Calculated properties

Formula  Space group  Case  Method  Remark  Result  measured
RbCaHgCl5  C2/c  -  r2SCAN+rVV10  -  magnitude of the Ca quadrupole coupling constant 2.52 MHz; position of the highest-frequency peak in the calcium NQR spectrum 0.540 MHz  -
Ba2NiP2  C2/m  -  r2SCAN+rVV10  -  shear modulus μ 32.7 GPa; Young modulus 82.4 GPa; transverse contraction ratio 0.26; D$_{calc}$ 5.27 g/cm^3; modulus of hydrostatic compression 57.0 GPa; Ranganathan–Ostoja-Starzewski anisotropy index 0.26  -
Br$_{5}$Rb$_{2}$STa  I4mm  cell parameters taken from Cs$_{2}$TaSBr$_{5}$  r2SCAN  doubtful  reciprocal of the direction-averaged inverse hole effective mass 1.526 m₀  -
AsNa$_{3}$Sb$_{2}$Sr$_{3}$  P$\bar{6}$2m  -  r2SCAN+rVV10  -  energy above hull (E$_{hull}$) 9 meV per atom; cohesive energy 3.02 eV/atom; D$_{calc}$ 4.00 g/cm^3; ΔE$_{f}$ with SOC -1.036 eV/atom  -
B$_{3}$V$_{2}$  Cmcm  dilute substitutional barium impurity at the vanadium site  r2SCAN  with a chemical potential of -1.53 eV for the replaced atom  impurity solution energy relative to its pure element 10.37 eV  -
B$_{3}$F$_{3}$Li$_{2}$O$_{4}$  P2$_{1}$2$_{1}$2$_{1}$  -  r2SCAN  -  Li RMS displacement per axis at 298 K 0.135 angstrom; B RMS displacement per axis at 298 K 0.105 angstrom; O RMS displacement per axis at 298 K 0.120 angstrom; F RMS displacement per axis at 298 K 0.149 angstrom  -
CaH$_{6}$NaRh  F$\bar{4}$3m  -  r2SCAN shifted to the HSE06 gap  -  n$_{∞}$ 1.95; ε$_{∞}$ 3.82; refractive index at 589 nm 2.00; constringence 27; direct-transition absorption onset at α = 1 × 10⁴ cm⁻¹ 5.09 eV; calculated absorption onset relative to the band gap 0.89 eV  -
AsCuSr  P6$_{3}$/mmc  substitutional lanthanum impurity at the strontium site, at the defect's most favorable μ limit  r2SCAN with HSE06 band edges  -  energy of defect formation with the Fermi level at the gap centre 0.80 eV  -
orthorhombic potassium perchlorate  -  -  HSE06+D3  of the electrons alone, at long wavelengths  refractive index 1.47; double refraction 0.00304  refractive index 1.4737 (orthorhombic, at 589 nm, single value)
Zr3Ni3C  Fd-3m  (111) surface, no spin  r2SCAN  -  surface energy 1.92 J/m2  -
orthorhombic Cu$_{3}$Sn(100) deposited on tetragonal ZrO$_{2}$(100)  -  -  r2SCAN+rVV10  -  shortest film–substrate distance 2.14 angstrom; interface dipole Δ 1.06 eV  -
Cl$_{2}$I$_{2}$MgRb$_{2}$  I4/mmm  -  r2SCAN shifted to the HSE06 gap + spin-orbit coupling  -  n$_{∞}$ 1.78; ε$_{∞}$ 3.18; refractive index at 589 nm 1.82; birefringence Δn at long wavelengths 0.043; birefringence at 589 nm 0.051; constringence 31  -